Simulation summary

At the r2SCAN+rVV10 level, K3PaPu2S6 (C2/m) shows an energy above hull of 6 meV/atom, a cohesive energy of 4.87 eV/atom, a states at Fermi level of 0.61 per eV per atom, an unenhanced Sommerfeld coefficient of 17.4 mJ/(mol K²), a density of 5.31 g/cm³ and a formation energy with spin-orbit coupling of -1.896 eV/atom.
At the r2SCAN meta-GGA level, tetragonal Cu3Si (#139) shows a vibrational entropy (50 K) of 8.4 J/(mol K), a vibrational entropy (100 K) of 35.2 J/(mol K), a vibrational entropy (200 K) of 85.6 J/(mol K), a vibrational entropy (298 K) of 121.2 J/(mol K), a vibrational entropy (600 K) of 188.0 J/(mol K) and a vibrational entropy (1000 K) of 238.4 J/(mol K).
According to r2SCAN, quasi-harmonic to first order, at constant pressure, with the electrons' part, if any, orthorhombic Zn2Ni (#71) has a heat capacity at constant pressure at 300 K by r2SCAN of 74.1 J/(mol K).
According to PBEsol+DMFT, YTiPt4Al2 (P-6m2) has an electronic heat capacity coefficient γ of 13.152 mJ/(mol K²).
At the r2SCAN meta-GGA level, Ag3CuF8 (R-3m) shows a vibrational entropy (50 K) of 32 J/(mol K), a vibrational entropy (100 K) of 103 J/(mol K), a vibrational entropy (200 K) of 236 J/(mol K), a vibrational entropy (298 K) of 336 J/(mol K), a vibrational entropy (600 K) of 532 J/(mol K) and a vibrational entropy (1000 K) of 682 J/(mol K).
At the r2SCAN+rVV10 level, cubic GaLa3N (#221) shows an energy above hull of 0.0 meV/atom, a cohesive energy of 5.08 eV/atom, a states at Fermi level of 0.44 per eV per atom, an unenhanced Sommerfeld coefficient of 5.25 mJ/(mol K²) and a density of 6.45 g/cm³.
According to r2SCAN meta-GGA, tetragonal Pt5Ti4Mg (#123) has an energy above hull of 14 meV/atom, a cohesive energy of 5.86 eV/atom, a states at Fermi level of 0.49 per eV per atom, an unenhanced Sommerfeld coefficient of 11.4 mJ/(mol K²), a density of 12.84 g/cm³ and a formation energy with spin-orbit coupling of -0.964 eV/atom.
According to r2SCAN meta-GGA, CrMoN2 (P63/mmc) has an energy above hull of 66 meV/atom, a cohesive energy of 5.31 eV/atom, a states at Fermi level of 0.35 per eV per atom, an unenhanced Sommerfeld coefficient of 3.36 mJ/(mol K²) and a density of 7.67 g/cm³.
Experiment gives NbN (phase not stated) a Sommerfeld coefficient of 2.6 mJ/(mol K²) (low-temperature specific heat). At the PBEsol+DMFT level, anti-NiAs-type NbN shows an electronic heat capacity coefficient γ of 1.050 mJ/(mol K²).
According to r2SCAN meta-GGA, rhombohedral In2Rh3Se2 (#166) has an energy above hull of 7 meV/atom, a cohesive energy of 4.26 eV/atom, a states at Fermi level of 0.48 per eV per atom, an unenhanced Sommerfeld coefficient of 7.91 mJ/(mol K²) and a density of 8.80 g/cm³.
At the r2SCAN meta-GGA level, AcPdAs (P63/mmc) shows an energy above hull of 0.0 meV/atom, a cohesive energy of 4.86 eV/atom, a states at Fermi level of 0.08 per eV per atom, an unenhanced Sommerfeld coefficient of 0.54 mJ/(mol K²), a density of 9.34 g/cm³ and a formation energy with spin-orbit coupling of -1.361 eV/atom.
According to r2SCAN+rVV10, monoclinic NbZrTe4 (#12) has an energy above hull of 47 meV/atom, a cohesive energy of 4.55 eV/atom, a states at Fermi level of 0.54 per eV per atom, an unenhanced Sommerfeld coefficient of 7.56 mJ/(mol K²), a density of 6.68 g/cm³ and a formation energy with spin-orbit coupling of -0.751 eV/atom.
According to r2SCAN+rVV10, tetragonal Ga2BaSe4 (#97) has a vibrational entropy (50 K) of 43.4 J/(mol K), a vibrational entropy (100 K) of 110.6 J/(mol K), a vibrational entropy (200 K) of 209.3 J/(mol K), a vibrational entropy (298 K) of 273.7 J/(mol K), a vibrational entropy (600 K) of 392.7 J/(mol K) and a vibrational entropy (1000 K) of 480.9 J/(mol K).
At the PBEsol+DMFT level, WMoNiAl (F-43m) shows an electronic heat capacity coefficient γ of 9.436 mJ/(mol K²).
According to r2SCAN+rVV10, monoclinic PaSr2Cs3S6 (#12) has a vibrational entropy (50 K) of 76 J/(mol K), a vibrational entropy (100 K) of 186 J/(mol K), a vibrational entropy (200 K) of 354 J/(mol K), a vibrational entropy (298 K) of 464 J/(mol K), a vibrational entropy (600 K) of 667 J/(mol K) and a vibrational entropy (1000 K) of 820 J/(mol K).
According to r2SCAN+rVV10, amorphous C60H40 (ρ = 1.737 g/cm³) (remark: a learned potential made the glass) has a vibrational entropy at 300 K of 0.698 k_B per atom and a zero-point energy of 223 meV/atom.
At the PBEsol+DMFT level, tetragonal ZnRu6Si (#123) (in the Fe6ZnSi lattice) shows an electronic heat capacity coefficient γ of 25.992 mJ/(mol K²).
According to DFT (PBEsol), monoclinic Al2ScCu3O6 (#12) has a mean electronic relative permittivity of 5.905, a mean linear thermal expansion coefficient at 300 K of 5.298 10⁻⁶/K, a mean Grüneisen parameter at 300 K of 0.892, a heat capacity at constant pressure at 300 K of 223.1 J/(mol K), an entropy at 298.15 K of 223.7 J/(mol K) and a long-wavelength refractive index (mean over directions) of 2.430.
According to r2SCAN meta-GGA, Ta5Mn (C2/m) has an energy above hull of 69 meV/atom, a cohesive energy of 7.15 eV/atom, a states at Fermi level of 0.91 per eV per atom, an unenhanced Sommerfeld coefficient of 12.90 mJ/(mol K²), a density of 15.82 g/cm³ and a formation energy with spin-orbit coupling of 0.011 eV/atom.
According to r2SCAN+DMFT at 600 K with a fixed double counting, cubic Co16Nb6Ge7 (#225) has a magnetic ions' share of the states at the poorer edge of the gap by DMFT, taken as 0 if there is no gap or a wide band sets it of 0.00 % and an electronic heat capacity coefficient by DMFT of 107.0 mJ/(mol K²).
According to r2SCAN meta-GGA, monoclinic AlCuTeS (#9) has an isochoric heat capacity (50 K) of 29.2 J/(mol K), an isochoric heat capacity (100 K) of 56.4 J/(mol K), an isochoric heat capacity (200 K) of 81.6 J/(mol K), an isochoric heat capacity (298 K) of 90.4 J/(mol K), an isochoric heat capacity (600 K) of 97.2 J/(mol K) and an isochoric heat capacity (1000 K) of 98.8 J/(mol K).
According to PBEsol+DMFT, rutile VO2 has an electronic heat capacity coefficient γ of 20.382 mJ/(mol K²).
According to r2SCAN meta-GGA, rhombohedral CrSc3Mg2S8 (#166) has an isochoric heat capacity (50 K) of 49 J/(mol K), an isochoric heat capacity (100 K) of 155 J/(mol K), an isochoric heat capacity (200 K) of 272 J/(mol K), an isochoric heat capacity (298 K) of 309 J/(mol K), an isochoric heat capacity (600 K) of 339 J/(mol K) and an isochoric heat capacity (1000 K) of 346 J/(mol K).
At the PBEsol+DMFT level, orthorhombic Rh2Y2Mg (#71) (at 1.5 GPa) shows an electronic heat capacity coefficient γ of 7.015 mJ/(mol K²).
According to r2SCAN meta-GGA, AuPb2 with 2 of 8 Au atoms replaced by Zn and 2 of 16 Pb atoms by Al (remark: it fails the test of stability) has a volume change on forming from the elements of 1.86 %, a heat of formation of -0.0534 eV/atom and an energy above competing phases of 0.0752 eV/atom.
At the r2SCAN+U level, AgZnCrF6 (P-31c) shows an isochoric heat capacity (50 K) of 47.7 J/(mol K), an isochoric heat capacity (100 K) of 99.0 J/(mol K), an isochoric heat capacity (200 K) of 162.0 J/(mol K), an isochoric heat capacity (298 K) of 189.9 J/(mol K), an isochoric heat capacity (600 K) of 215.1 J/(mol K) and an isochoric heat capacity (1000 K) of 220.5 J/(mol K).
According to r2SCAN meta-GGA, tetragonal Rh2TmSi2 (#139) has an energy above hull of 0.0 meV/atom, a states at Fermi level of 0.42 per eV per atom, an unenhanced Sommerfeld coefficient of 4.95 mJ/(mol K²) and a density of 8.99 g/cm³.
According to PBEsol+DMFT, V4Re (I4/m) has an electronic heat capacity coefficient γ of 16.885 mJ/(mol K²).
At the PBEsol+DMFT level, tetragonal BiGa2CoLa (#123) shows an electronic heat capacity coefficient γ of 11.990 mJ/(mol K²).
According to r2SCAN meta-GGA, Pb2MgIrO6 (P21/c) has an energy above hull of 45 meV/atom, a cohesive energy of 4.59 eV/atom, a states at Fermi level of 0.06 per eV per atom, an unenhanced Sommerfeld coefficient of 1.4 mJ/(mol K²), a density of 9.68 g/cm³ and a formation energy with spin-orbit coupling of -1.377 eV/atom.
According to PBEsol+DMFT, rhombohedral V2SiGeO4 (#166) (superlattice period 1 + 1) has an electronic heat capacity coefficient γ of 34.408 mJ/(mol K²).
According to r2SCAN+U, triclinic MoSrF6 (#2) has a vibrational entropy (50 K) of 23.2 J/(mol K), a vibrational entropy (100 K) of 69.6 J/(mol K), a vibrational entropy (200 K) of 152.8 J/(mol K), a vibrational entropy (298 K) of 216.0 J/(mol K), a vibrational entropy (600 K) of 342.4 J/(mol K) and a vibrational entropy (1000 K) of 441.6 J/(mol K).